Calculated properties

Hf2N2Se (P6_3/mmc), Tb-on-Hf substitution | HSE06 (remark: 4f levels left out) | (0/-1) defect level above the top of the valence band: 0.01 eV | (0/-1) defect level below the bottom of the conduction band: 1.46 eV